non-crystalline Si0.62Sr0.32Al0.06Ox; r2SCAN+rVV10 (remark: a learned potential made the glass); mean Z*_Al 2.65 e; mean Z*_O -1.72 e; mean Z*_Si 3.06 e; mean Z*_Sr 2.42 e
MgNi4Si2 (I4/mcm); r2SCAN meta-GGA; C11 226 GPa; C12 124 GPa; C13 146 GPa; C33 266 GPa; C44 71.5 GPa; C66 20.1 GPa